Ga2Al2BAs5 [R3m], neutral B-on-Ga antisite (site 1 of 2), 40-atom cell, from the pure elements by r²SCAN => defect formation enthalpy ΔHf 1.56 eV
LiCoPO₄ (lithium cobalt phosphate) [#15], neutral antisite P on the Co sublattice (PCo), 42-site supercell, all Δμ = 0 relative to the elemental phases by GGA-PBEsol => defect formation enthalpy ΔHf 1.35 eV